First-principles data

cubic Sr$_{2}$FeTaO$_{6}$ (Fm-3m, no. 225); r2SCAN; critical temperature for antiferromagnetic order 65 K; mean-field estimate of the ordering temperature 90 K; θ$_{CW}$ -146 K; energy span of the magnon dispersion 12 meV; max. magnon speed 8.6 km s⁻¹; lowest magnon velocity 6.9 km s⁻¹
La2Fe2Ge2C (C2/m); r2SCAN; critical temperature for antiferromagnetic order 311 K; mean-field estimate of the ordering temperature 1010 K; θ$_{CW}$ -1320 K; energy span of the magnon dispersion 331 meV; max. magnon speed 120 km s⁻¹; lowest magnon velocity 56 km s⁻¹
CsHg2VCl8 (P-1); r²SCAN+rVV10; critical temperature for antiferromagnetic order 3.7 K; mean-field estimate of the ordering temperature 21 K; θ$_{CW}$ -20 K; energy span of the magnon dispersion 5.7 meV; max. magnon speed 5.1 km s⁻¹
CsKMoBr6 (P312); r²SCAN+U+rVV10; critical temperature for antiferromagnetic order 1.9 K; mean-field estimate of the ordering temperature 2.8 K; θ$_{CW}$ -0.66 K; energy span of the magnon dispersion 0.85 meV; max. magnon speed 0.46 km s⁻¹; lowest magnon velocity 0.29 km s⁻¹
monoclinic La$_{2}$CoGa (P2$_{1}$/m, no. 11); r2SCAN; critical temperature for antiferromagnetic order 288 K; θ$_{CW}$ 181 K; max. magnon speed 38 km s⁻¹
orthorhombic (NH$_{4}$)$_{2}$VF$_{5}$ (Pnma, no. 62); r²SCAN+U+rVV10; critical temperature for antiferromagnetic order 0.60 K; mean-field estimate of the ordering temperature 3.8 K; θ$_{CW}$ -3.5 K; energy span of the magnon dispersion 0.99 meV; max. magnon speed 0.54 km s⁻¹; lowest magnon velocity 0.07 km s⁻¹
VCuSb (I4/mmm); r2SCAN (remark: The state that began with all its spins parallel has lost its moments, and lies 64 meV per spin above this order in r2SCAN, which is far less than parallel spins do in the model. So its spins don't follow the model, and none of these values can be relied on); critical temperature for antiferromagnetic order 590 K; mean-field estimate of the ordering temperature 1180 K; θ$_{CW}$ -1580 K; energy span of the magnon dispersion 533 meV; max. magnon speed 150 km s⁻¹
triclinic MgV$_{2}$O$_{4}$ (P-1, no. 2); r2SCAN; critical temperature for antiferromagnetic order 150 K; mean-field estimate of the ordering temperature 433 K; θ$_{CW}$ -237 K; energy span of the magnon dispersion 148 meV; max. magnon speed 42 km s⁻¹ [expt.: MgV2O4 (Fd-3m): Néel temperature = 45 K; MgV2O4 (spinel, Fd-3m): Curie-Weiss temperature = -600 K]
orthorhombic RaGd$_{2}$CoO$_{5}$ (Immm, no. 71); r²SCAN+U; critical temperature for antiferromagnetic order 48 K; mean-field estimate of the ordering temperature 205 K; θ$_{CW}$ -18 K; energy span of the magnon dispersion 42 meV; max. magnon speed 1.8 km s⁻¹; lowest magnon velocity 0.45 km s⁻¹
rhombohedral MnSO$_{3}$ (R-3, no. 148); r²SCAN+U; critical temperature for antiferromagnetic order 30 K; mean-field estimate of the ordering temperature 44 K; θ$_{CW}$ -45 K; energy span of the magnon dispersion 4.5 meV; max. magnon speed 1.7 km s⁻¹
tetragonal BaAuF$_{4}$ (I4/mcm, no. 140); r2SCAN; critical temperature for antiferromagnetic order 6.7 K; mean-field estimate of the ordering temperature 8.9 K; θ$_{CW}$ -11 K; energy span of the magnon dispersion 5.5 meV; max. magnon speed 4.4 km s⁻¹; lowest magnon velocity 2.1 km s⁻¹
tavorite-type LiFe(SO$_{4}$)F; r²SCAN+U; critical temperature for antiferromagnetic order 15 K; mean-field estimate of the ordering temperature 45 K; θ$_{CW}$ -45 K; energy span of the magnon dispersion 6.2 meV; max. magnon speed 3.0 km s⁻¹; lowest magnon velocity 0.38 km s⁻¹ [expt.: Néel temperature = 25 K (tavorite)]
FeMoO4 (C2); r²SCAN+U; critical temperature for antiferromagnetic order 16 K; mean-field estimate of the ordering temperature 64 K; θ$_{CW}$ -36 K [expt.: FeMoO4 (II): Néel temperature = 45 K]
monoclinic V$_{4}$As$_{3}$ (C2/m, no. 12); r2SCAN; critical temperature for antiferromagnetic order 673 K; mean-field estimate of the ordering temperature 1210 K; θ$_{CW}$ -744 K; energy span of the magnon dispersion 757 meV; max. magnon speed 61 km s⁻¹
Lu2MgCrO6 (P-1); r²SCAN+U; critical temperature for antiferromagnetic order 14 K; mean-field estimate of the ordering temperature 21 K; θ$_{CW}$ 15 K; energy span of the magnon dispersion 9.3 meV; max. magnon speed 1.3 km s⁻¹; lowest magnon velocity 0.41 km s⁻¹
monoclinic CsMo$_{2}$O$_{3}$(PO$_{4}$)$_{2}$ (P2$_{1}$/c, no. 14); r²SCAN+U; critical temperature for antiferromagnetic order 2.8 K; mean-field estimate of the ordering temperature 16 K; θ$_{CW}$ -17 K; energy span of the magnon dispersion 6.9 meV; max. magnon speed 3.5 km s⁻¹
orthorhombic AcFeO$_{3}$ (Imma, no. 74); r2SCAN; critical temperature for antiferromagnetic order 712 K; mean-field estimate of the ordering temperature 960 K; θ$_{CW}$ -877 K; energy span of the magnon dispersion 110 meV; max. magnon speed 40 km s⁻¹
Ni5(TeO3)4Br2 (C2/c); r²SCAN+U+rVV10; critical temperature for antiferromagnetic order 17 K; mean-field estimate of the ordering temperature 37 K; θ$_{CW}$ -16 K; energy span of the magnon dispersion 13 meV; max. magnon speed 1.6 km s⁻¹; lowest magnon velocity 1.1 km s⁻¹
tetragonal Ac$_{2}$Mn$_{2}$O$_{3}$Se$_{2}$ (I4/mmm, no. 139); r2SCAN; critical temperature for antiferromagnetic order 115 K; mean-field estimate of the ordering temperature 402 K; θ$_{CW}$ -724 K; energy span of the magnon dispersion 41 meV; max. magnon speed 11 km s⁻¹
olivine LiMnAsO$_{4}$; r²SCAN+U; critical temperature for antiferromagnetic order 34 K; mean-field estimate of the ordering temperature 51 K; θ$_{CW}$ -61 K; energy span of the magnon dispersion 5.7 meV; max. magnon speed 2.2 km s⁻¹
orthorhombic SrMnOS (Pnma, no. 62); r2SCAN; critical temperature for antiferromagnetic order 223 K; mean-field estimate of the ordering temperature 560 K; θ$_{CW}$ -607 K; energy span of the magnon dispersion 58 meV; max. magnon speed 20 km s⁻¹
orthorhombic FeInGaO$_{4}$ (Imma, no. 74); r²SCAN+U; critical temperature for antiferromagnetic order 15 K; mean-field estimate of the ordering temperature 26 K; θ$_{CW}$ -44 K; energy span of the magnon dispersion 4.5 meV; max. magnon speed 2.1 km s⁻¹
monoclinic MnSeO$_{3}$ (P2$_{1}$/c, no. 14); r²SCAN+U; critical temperature for antiferromagnetic order 9.1 K; mean-field estimate of the ordering temperature 25 K; θ$_{CW}$ -46 K [expt.: MnSeO3 (orthorhombic, distorted perovskite type, Pnma): Néel temperature = 51 K (also weak ferromagnetism below TN), Curie-Weiss temperature = -80 K]
monoclinic KFePdO$_{4}$ (P2/m, no. 10); r²SCAN+U; critical temperature for antiferromagnetic order 19 K; mean-field estimate of the ordering temperature 40 K; θ$_{CW}$ 11 K; energy span of the magnon dispersion 8.7 meV; max. magnon speed 1.2 km s⁻¹; lowest magnon velocity 0.29 km s⁻¹
monoclinic KCoRuCl$_{6}$ (C2, no. 5); r²SCAN+U+rVV10; critical temperature for antiferromagnetic order 6.4 K; mean-field estimate of the ordering temperature 17 K; θ$_{CW}$ -4.4 K; energy span of the magnon dispersion 7.1 meV; max. magnon speed 1.4 km s⁻¹; lowest magnon velocity 0.39 km s⁻¹
Sc2Hf2Co3 (R-3m); r2SCAN; critical temperature for antiferromagnetic order 178 K
Rb2CdNiF6 (Fm-3m); r²SCAN+U; critical temperature for antiferromagnetic order 2.9 K; mean-field estimate of the ordering temperature 7.2 K; θ$_{CW}$ -20 K; energy span of the magnon dispersion 3.6 meV; max. magnon speed 2.3 km s⁻¹; lowest magnon velocity 0.52 km s⁻¹
PaZrMoO6 (P-31c); r²SCAN+U; critical temperature for antiferromagnetic order 3.8 K; mean-field estimate of the ordering temperature 9.9 K; θ$_{CW}$ -3.9 K; energy span of the magnon dispersion 2.0 meV; max. magnon speed 0.78 km s⁻¹; lowest magnon velocity 0.26 km s⁻¹
orthorhombic Zr$_{3}$Zn$_{3}$Ga (Imm2, no. 44); r2SCAN; critical temperature for antiferromagnetic order 33 K; mean-field estimate of the ordering temperature 63 K; θ$_{CW}$ -9.1 K; energy span of the magnon dispersion 59 meV
monoclinic V$_{5}$Al$_{2}$ (C2/m, no. 12); r2SCAN (remark: The state that began with all its spins parallel has moments of quite other sizes and reversed spins on V3, and lies 24 meV per spin above this order in r2SCAN, which is far less than spins in those directions do in the model. So its spins don't follow the model, and none of these values can be relied on); critical temperature for antiferromagnetic order 439 K; mean-field estimate of the ordering temperature 666 K; θ$_{CW}$ -882 K; energy span of the magnon dispersion 418 meV; max. magnon speed 120 km s⁻¹; lowest magnon velocity 61 km s⁻¹
MnSiB (P21/m); r2SCAN (remark: The state that began with all its spins parallel has lost its moments, and lies 3.5 meV per spin above this order in r2SCAN, which is far less than parallel spins do in the model. So its spins don't follow the model, and none of these values can be relied on); critical temperature for antiferromagnetic order 122 K; mean-field estimate of the ordering temperature 186 K; energy span of the magnon dispersion 180 meV; max. magnon speed 84 km s⁻¹
rhombohedral La$_{2}$MnSnO$_{6}$ (R-3, no. 148); r²SCAN+U; critical temperature for antiferromagnetic order 6.0 K; mean-field estimate of the ordering temperature 16 K; θ$_{CW}$ -45 K; energy span of the magnon dispersion 3.2 meV; max. magnon speed 2.0 km s⁻¹